First-principles data

HfTaSi2CGe3 in Cm
functional: MACE-MPA-0 (machine-learned potential)
unit-cell volume: 289.6 Å³
number of formula units Z: 2
volume per atom: 18.10 Å³

In6GaSb7 in R3
functional: PBEsol
unit-cell volume (hexagonal axes): 1416 Å³
number of atoms in the cell: 42

Mn2Fe2SiP in P2_1/m
functional: r2SCAN
unit-cell volume (Z = 2): 143.4 Å³

Na2MnSnS4 in C2
functional: r²SCAN+rVV10
unit-cell volume (Z = 2): 365.1 Å³

SnC in P4_2/mnm
functional: PBEsol
unit-cell volume: 133.7 Å³
number of atoms in the cell: 8

Ag6CSe in P-6m2
functional: PET-OMAD-S (machine-learned potential)
unit-cell volume (Z = 1): 136.7 Å³

ZnAlAsS in Pmn21
functional: r2SCAN
unit-cell volume: 169.9 Å³
number of atoms in the cell: 8
volume per atom: 21.24 Å³

V2MoPt in P4/mmm
functional: r2SCAN
unit-cell volume: 57.60 Å³
number of atoms in the cell: 4
volume per atom: 14.40 Å³

MgLa4Zn in P4/mmm
functional: r2SCAN
unit-cell volume: 188.7 Å³
number of formula units Z: 1

Bi2O2S in C2/m
functional: r²SCAN+rVV10
unit-cell volume: 175.4 Å³
number of formula units Z: 2
volume per atom: 17.54 Å³

hexagonal close-packed Pb
functional: WC
unit-cell volume: 59.49 Å³
number of atoms in the cell: 2

LaNi2P2 in I4/mmm
functional: PET-MAD-S 1.6 (machine-learned potential)
remark: doubtful: it relaxed to a cell whose proportions differ from the given one's by over 8%
unit-cell volume: 157.7 Å³
number of atoms in the cell: 10

LaRh3Si2 in Imma
functional: r2SCAN
unit-cell volume (Z = 4): 394.1 Å³

TaNb2Cr2N5 in Imm2
functional: r2SCAN
unit-cell volume: 201.7 Å³
number of atoms in the cell: 20

Mg5PdSn in P4/mmm
functional: r²SCAN+SOC
unit-cell volume (7 atoms): 147.8 Å³

C10H4F2O2Se in Pnma
functional: HSE06+D3
unit-cell volume (76 atoms): 895.5 Å³